Simulation summary

Ca(OH)Cl (calcium hydroxide chloride) [P63mc] / DFT (r2SCAN) / mean Ca Bader volume 12.7 Å³ / mean O Bader volume 17.8 Å³ / mean H Bader volume 2.4 Å³ / mean Cl Bader volume 30.6 Å³